{"compound": "cesium strontium copper chloride (Cs2SrCuCl6)", "space_group": "I4/mmm", "method": "r²SCAN+rVV10", "energy above the hull (EAH) [meV per atom]": 40, "energy of cohesion [eV atom⁻¹]": 3.61, "theoretical density [g/cm^3]": 3.57}